Simulation summary

At the GGA-PBEsol level, 6H-silicon carbide [P6$_3$mc, hexagonal] (+0.8% biaxial strain in the (11-20) plane) shows a (11$\bar{2}$0) out-of-plane strain of -0.263 %.